First-principles data

At the r2SCAN+rVV10 level, C6H18Cl3InO3S3 (space group No. 2) shows an energy above hull of 110 meV/atom, a cohesive energy of 3.78 eV/atom and a density of 1.95 g/cm³. At the r²SCAN level, Ca2Zn2As3 (space group No. 12) (at 300 K) shows a frequency below which heat is carried in 100 nm grains (50%) of 59 cm-1 and a frequency below which heat is carried in 100 nm grains (90%) of 142 cm-1. At the r2SCAN+rVV10 level, Pt(001) on TiO2(100) (rutile structure) (remark: this method failed a lab check: a work of adhesion's change between two substrates) shows a work of separation of 0.870 J/m², a work of adhesion (at most twice the metal's surface energy) of 0.868 J/m² and a contact angle of 131 degrees. According to r2SCAN with HSE06 band edges, an O dopant on a P site (OP) in ZnSnP14 (space group No. 62) (site 8d at 0.14 0.05 0.12, in the growth that favours it most) has a formation energy with Fermi level in mid gap of 1.78 eV. According to a dielectric-dependent hybrid + spin-orbit coupling, Ba0.5Sr0.5Zr0.5Sn0.5O3/LaLuO3 on Ba0.5Sr0.5Zr0.5Sn0.5O3(001) (remark: this method failed a lab check: barrier for electrons) has an electron barrier from the first layer into the second of 0.933 eV. According to r2SCAN+rVV10, BaMnSbF (space group P4/nmm) (at 300 K) has a frequency below which heat is carried (50%) of 49 cm-1 and a frequency below which heat is carried (90%) of 91 cm-1. According to r²SCAN, Ti3NiRh2Ga3 (space group No. 189) has a states at the Fermi level of 0.21 per eV per atom. At the r2SCAN+U level, ZnNiFe4O8 (space group No. 160) (at 300 K) shows a lattice thermal conductivity (a) of 6.5 W/(m K), a lattice thermal conductivity (b) of 6.5 W/(m K) and a lattice thermal conductivity (c) of 4.1 W/(m K). At the r2SCAN+rVV10 level, MnPd2Te6 (space group No. 12) shows an electrons per atom (filled shells, Mn 3d) of 5.5, a band centre from the Fermi level (filled shells, Mn 3d) of -3.49 eV, an electrons per atom (filled shells, Pd 4d) of 9.1, a band centre from the Fermi level (filled shells, Pd 4d) of -4.04 eV, an electrons per atom (filled shells, Te 5s) of 1.9 and a band centre from the Fermi level (filled shells, Te 5s) of -11.53 eV. According to r²SCAN, BaSrCuSi (space group No. 160) has a density of 3.86 g/cm³, an energy above competing phases of 27 meV/atom, a cohesive energy of 3.43 eV/atom and a states at Fermi level of 0.68 per eV per atom. According to r2SCAN+rVV10, NaPb2CeS4 (space group No. 10) has a magnetic moment of 0.00 μB/atom. According to r²SCAN, Gd3Lu5O12 (space group No. 1) (remark: without LO-TO splitting) has a highest zone-center phonon of 600 cm-1. According to r2SCAN+U shifted to the HSE06 gap, CsFeOsO6 (space group No. 149) has a refractive index at long wavelengths of 2.29, an electronic permittivity of 5.23, a refractive index at 589 nm of 2.71, a birefringence at long wavelengths of 0.228, a birefringence at 589 nm of 0.582 and an onset of direct absorption at 1 per μm of 1.75 eV. At the r2SCAN with HSE06's opening level, amorphous SiO2/largely crystalline HfO2 with an oxide layer of 50% Mg and 50% Sr, at 10.9×10¹⁴ cations/cm² (remark: a learned potential made the glass; this method failed its lab check) shows a calculated slab gap of 4.651 eV. According to r²SCAN, Sc5RuCu4 (space group No. 123) (remark: metallic, and in good metals electrons carry most of the heat) has a bulk over shear modulus of 2.22, a longitudinal sound speed of 5.40 km/s, a transverse sound speed of 2.87 km/s, a mean sound speed of 3.21 km/s, a Debye temperature of 372 K and a minimum lattice thermal conductivity of 0.94 W/(m K). According to HSE06, an Al dopant on a Mg site paired with a H interstitial defect (Al_Mg–H_i) in MgO has a net spin moment (charge +2) of 0 μB and a net spin moment (charge 0) of 0 μB. According to r2SCAN+rVV10, I-42d CdGeAs2(110) on F-43m InP(110) has a work of separation of 1.48 J/m², a shortest distance across of 2.37 Å and an interface dipole of -0.01 eV. At the r²SCAN level, ordered Mg0.5Cd0.5S (space group No. 160) shows a strongest Raman line of 63 cm-1, a strongest Raman line percent of area of 77, a strongest Raman line efficiency of 260 ×10⁻⁹ per cm per sr, a total Raman efficiency of 330 ×10⁻⁹ per cm per sr and a mean electronic permittivity of 4.53. According to r²SCAN, AgGaO2 (space group No. 33) (at 300 K) has a frequency below which heat is carried (50%) of 51 cm-1 and a frequency below which heat is carried (90%) of 235 cm-1. According to r²SCAN, NaCrTiS4 (space group Cm) has a calculated least direct gap of 0.63 eV. According to r2SCAN-L, ordered AlAs0.4Sb0.6 (space group No. 166) (-3% biaxial strain in the (11-20) plane) has a calculated band gap of 0.00 eV. At the HSE06 level, Fr3Cu3Sb2 (space group No. 166) shows a calculated least direct gap of 1.82 eV, a calculated band gap with spin-orbit coupling of 1.81 eV and a calculated least direct gap with spin-orbit coupling of 1.81 eV. According to HSE06, a Cu-on-Ga antisite (CuGa) in Cu2Ga2Se3S (space group No. 5) has a transition level above valence band (-1/-2) of 0.80 eV and a transition level below conduction band (-1/-2) of 0.73 eV. According to r2SCAN+rVV10 with HSE06 band edges, Immm Sr2PdO3(001) on P42/mnm TiO2(110) has a valence offset (film less substrate) of 1.99 eV and a conduction offset (film less substrate) of 0.643 eV.